Simulation summary

Crystal; Symmetry; Functional; Remark; Total spin moment [μB per formula unit]
triclinic TaSb7F40; P-1; rev-vdW-DF2; -; 0.00
rhombohedral Ca2Co3Au; R-3m; vdW-DF-C09; another spin order may be lower; 3.51
Heusler MnRh2Ge; -; RPBE; -; 4.71
Rb3Co2O4; Cmcm; PBE+U; another spin order may be lower; 3.00
cubic La4Rh3Pt9; Pm-3m; r2SCAN; the magnetic order is undecided; 2.70
trigonal Sm2CuAuPb2; P3m1; PBEsol; 4f moments left out; 0.00
hexagonal ZrCuSi; P63/mmc; r2SCAN; -; 0.00
LiScP2S6; P-31c; HSE06+D3; -; 0.00
rhombohedral MgCo2MnO6; R3; r²SCAN+U; -; 0.00
Ba2Fe2OSe2F2; I4/mmm; r2SCAN; -; 0.00
URh2Ge2; P4/nmm; r2SCAN; -; 0.00
hexagonal Y(OH)3; P63/m; r2SCAN; -; 0.00
Hf3Cu3Sn3Sb; R3c; r2SCAN; -; 0.00
monoclinic Bi5In2O12; C2/m; r2SCAN; the magnetic order is undecided; 0.96
tetragonal CuCr2O4; I41/amd; r2SCAN; -; 0.00
ZnTiSn; P63/mmc; PBE; another spin order may be lower; 0.83
orthorhombic Ba12Au5In; Immm; r2SCAN; -; 0.02
tetragonal Zr2FeGa8; P4/mmm; r2SCAN; -; 0.00
tetragonal Na4RhH4; I4/m; r2SCAN; -; 0.00
CaAl2O4; P63; r2SCAN; -; 0.00
Ba6Mn2PdTe3O18; P-3m1; HSE06; -; 0.00
hexagonal Yb3Ag3Ge2As; P-62m; r2SCAN; -; 1.25
yavapaiite-type BaHf(PO4)2; -; r²SCAN+rVV10; -; 0.00
orthorhombic NpAm2N4; Pbam; r2SCAN; -; 0.00
monoclinic K3CuMo2O8; C2/c; r2SCAN; -; 0.00
orthorhombic BaCr2F10; Fmm2; PBE+U; another spin order may be lower; 4.00
tetragonal TiPd2Zn3; P4mm; LDA; -; 0.00
tetragonal Eu3Dy2Si3; I4/mcm; r2SCAN; "4f moments left out; the magnetic order is undecided"; 21.17
monoclinic Sm2(CN2)3; C2/m; optB86b-vdW; 4f moments left out; 0.00
cubic SrPbFeNbO6; F-43m; OFR2; not the ground state; 5.00
tetragonal SrCuMnGe2; I-4m2; r2SCAN; other calculations of this phase find no net moment; 3.89
orthorhombic MgSnN2; -; r2SCAN; -; 0.00